We ran DFT-r2SCAN on KSbF6 (P42/mcm) and found that its average Bader volume of K is 20.5 Å3, its average Bader volume of Sb is 8.1 Å3 and its average Bader volume of F is 16.9 Å3.